* triclinic C28H26N4O6 [#2]: r²SCAN+rVV10 m_h* (∥ a) 1.3 m_0
* CuInTeS [I212121]: r²SCAN+rVV10 hole effective mass along [010] 0.63 m_0, m_h* (∥ a) 0.66 m_0, hole mass parallel to the c-axis 0.78 m_0
* Sn2GeS4 [Cm]: r²SCAN+rVV10 hole effective mass at 22° from the c* axis 0.12 m_0, hole effective mass along [010] 0.43 m_0, m_h* along [10−1] 1.6 m_0
* moctezumite (PbUTe2O8): r²SCAN+rVV10 m* of holes at 10° from the normal to (100) 4.9 m_0, hole effective mass along [010] 5.2 m_0, hole effective mass at 10 degrees from the crystallographic c direction 13 m_0
* Na14Zn2S9 [P-3]: DFT (r2SCAN) valence-band hole effective mass within the ab plane 5.1 m_0, hole mass parallel to the c-axis 12 m_0
* trigonal Ba3CeSn2O9 [#164]: DFT (r2SCAN) valence-band hole effective mass within the ab plane 2.9 m_0, hole mass parallel to the c-axis 3.9 m_0
* orthorhombic LiTlPu2S4 [#63]: DFT (r2SCAN) m_h* (∥ a) 3.0 m_0
* orthorhombic Sc3GaTe6 [#36]: r²SCAN+rVV10 m_h* (∥ a) 0.20 m_0, hole mass parallel to the c-axis 0.89 m_0, hole effective mass along [010] 4.4 m_0